Computed values

When RbNaCuF$_{6}$ (Ima2) is calculated with r²SCAN, the ΔE$_{hull}$ is 56 meV/atom, the cohesive energy (E$_{coh}$) is 3.34 eV per atom, the density of states at the Fermi level is 0.66 per eV per atom, the band-structure Sommerfeld coefficient γ$_{band}$ is 13.95 mJ/(mol K²) and the D$_{calc}$ is 3.57 g/cc.

We ran r²SCAN on La$_{3}$Au$_{2}$Zn$_{2}$Ge$_{4}$ (Immm) and found that its ΔE$_{hull}$ is 0.0 meV/atom, its cohesive energy (E$_{coh}$) is 4.16 eV per atom, its density of states at the Fermi level is 0.41 per eV per atom, its band-structure Sommerfeld coefficient γ$_{band}$ is 10.6 mJ/(mol K²), its D$_{calc}$ is 8.43 g/cc and its energy of formation including the spin-orbit interaction is -0.801 eV per atom.

When Ti$_{3}$TaRh$_{2}$ (P4/mmm) is calculated with r²SCAN, the ΔE$_{hull}$ is 39 meV/atom, the cohesive energy (E$_{coh}$) is 6.06 eV per atom, the density of states at the Fermi level is 0.67 per eV per atom, the band-structure Sommerfeld coefficient γ$_{band}$ is 9.54 mJ/(mol K²), the D$_{calc}$ is 9.43 g/cc and the energy of formation including the spin-orbit interaction is -0.579 eV per atom.

When SrAg$_{4}$F$_{12}$ (Im$\bar{3}$m) is calculated with r²SCAN, the ΔE$_{hull}$ is 36 meV/atom, the cohesive energy (E$_{coh}$) is 3.16 eV per atom, the density of states at the Fermi level is 0.35 per eV per atom, the band-structure Sommerfeld coefficient γ$_{band}$ is 14.1 mJ/(mol K²) and the D$_{calc}$ is 4.27 g/cc.